Formula, Space group, System, Functional, Remark, Result
magnesium cadmium telluride (MgCdTe2), Pmn2_1, "Mg on the Cd site (MgCd), in the growth that favours it most", r²SCAN+rVV10 with HSE06 band edges, -, formation energy with Fermi level at valence band top (charge 0) -0.01 eV
lanthanum scandium aluminum oxide (La2ScAlO6), P2_1/c, "Mg-for-La substitution (MgLa), in the growth that favours it most", r²SCAN with HSE06 band edges, -, formation energy with Fermi level at valence band top (charge +1) 2.07 eV; formation energy with Fermi level at valence band top (charge 0) 2.81 eV; formation energy with Fermi level at valence band top (charge -1) 3.64 eV
potassium gold selenide (KAuSe), Cmcm, "Ba-for-K substitution (BaK), in the growth that favours it most", r²SCAN+rVV10 with HSE06 band edges, -, formation energy with Fermi level at valence band top (charge +1) -0.11 eV; formation energy with Fermi level at valence band top (charge -1) 4.47 eV
W2Se3S, P-6m2, "Se-site vacancy (VSe), site 2g at 0 0 0.19, in the growth that favours it most", r²SCAN+rVV10 with HSE06 band edges, -, formation energy with Fermi level at valence band top (charge 0) 2.06 eV; formation energy with Fermi level at valence band top (charge -1) 3.25 eV; formation energy with Fermi level at valence band top (charge -2) 4.40 eV
MgP2, P43212, "Se on P's site, site 8b at 0.02 0.02 0.63, in the growth that favours it most", r²SCAN with HSE06 band edges, -, formation energy with Fermi level at valence band top (charge +1) 0.72 eV; formation energy with Fermi level at valence band top (charge 0) 2.17 eV; formation energy with Fermi level at valence band top (charge -1) 3.68 eV
ZrS3, P21/m, "Zr vacancy, in the growth that favours it most", r²SCAN+rVV10 with HSE06 band edges, further charges may be stable, formation energy with Fermi level at valence band top (charge +2) 2.23 eV; formation energy with Fermi level at valence band top (charge +1) 2.18 eV; formation energy with Fermi level at valence band top (charge 0) 2.53 eV; formation energy with Fermi level at valence band top (charge -1) 3.45 eV; formation energy with Fermi level at valence band top (charge -2) 5.42 eV
Na5Nd4Si4O16F, I-4, "P on Si's site, in the growth that favours it most", r²SCAN with HSE06 band edges, -, formation energy with Fermi level at valence band top (charge +1) -3.75 eV; formation energy with Fermi level at valence band top (charge -1) 7.29 eV
tetragonal NaBH4, P4_2/nmc, "H self-interstitial (H_i), in equilibrium with the phases into which the crystal would decompose", r²SCAN with HSE06 band edges, -, formation energy with Fermi level at valence band top (charge +1) -1.38 eV; formation energy with Fermi level at valence band top (charge 0) 2.99 eV; formation energy with Fermi level at valence band top (charge -1) 7.00 eV
perovskite TiCaO3, Pnma, "H interstitial (H_i), in the growth that favours it most", r²SCAN with HSE06 band edges, "By its imaginary polar vibration the perfect crystal would distort at 0 K, and these numbers are for the undistorted form", formation energy with Fermi level at valence band top (charge +1) -1.77 eV; formation energy with Fermi level at valence band top (charge 0) 2.15 eV; formation energy with Fermi level at valence band top (charge -1) 6.78 eV
orthorhombic perovskite InLaO3, -, "O self-interstitial (O_i), in the growth that favours it most", r²SCAN with HSE06 band edges, -, formation energy with Fermi level at valence band top (charge +2) 1.79 eV; formation energy with Fermi level at valence band top (charge +1) 1.84 eV; formation energy with Fermi level at valence band top (charge 0) 2.59 eV; formation energy with Fermi level at valence band top (charge -1) 5.08 eV; formation energy with Fermi level at valence band top (charge -2) 7.09 eV
silver cobalt oxide (AgCoO2), P6_3/mmc, "C-for-O substitution (CO), site 4f at 1/3 2/3 0.16, in the growth that favours it most", r²SCAN with HSE06 band edges, further charges may be stable, formation energy with Fermi level at valence band top (charge 0) 5.85 eV; formation energy with Fermi level at valence band top (charge -1) 7.56 eV; formation energy with Fermi level at valence band top (charge -2) 9.87 eV
zinc beryllium selenide (Zn3BeSe4), P-43m, "F-for-Se substitution (FSe), in the growth that favours it most", r²SCAN with HSE06 band edges, -, formation energy with Fermi level at valence band top (charge +1) 0.59 eV; formation energy with Fermi level at valence band top (charge -1) 4.34 eV; formation energy with Fermi level at valence band top (charge -2) 7.61 eV